DFT results

Formula  Space group  Functional  Result
La5ScMg4  P4/mmm  r2SCAN meta-GGA  cell volume 315.7 Å³; number of formula units Z 1
Cs2PdSe8  I41/acd  vdW-DF3-opt2  cell volume 2849 Å³; number of formula units Z 8
ErPdSb  P63mc  r2SCAN meta-GGA  cell volume (Z = 2) 132.0 Å³; volume per atom 22.00 Å³
Hf3Sn  Cmcm, no. 63  r2SCAN meta-GGA  cell volume 341.9 Å³; number of atoms in the cell 16
BV2  P-3m1, no. 164  DFT (PBE)  cell volume (Z = 1) 34.40 Å³
W2Sn2TeS7  P1, no. 1  r²SCAN+rVV10  cell volume 265.1 Å³; number of formula units Z 1
ordered Mg0.5Zn0.5O  R-3m, no. 166  DFT (PBE)  cell volume (hexagonal axes, 12 atoms) 118.7 Å³
Nb2Se5  I4/mmm  AM05  cell volume 549.5 Å³; number of atoms in the cell 14
YNi47Cu16  I4/mmm, no. 139  r2SCAN meta-GGA  cell volume 1396 Å³; number of formula units Z 2
RuCoNi2Si8  R3m, no. 160  DFT (PBEsol)  cell volume (hexagonal axes) 477.6 Å³; number of formula units Z 3; volume per atom 13.27 Å³
Hf2FePtSb2  I-42d, no. 122  vdW-DF3-opt2  cell volume (24 atoms) 477.2 Å³
Pb2TeS  P-4m2, no. 115  DFT (PBEsol)  cell volume 159.5 Å³; number of formula units Z 1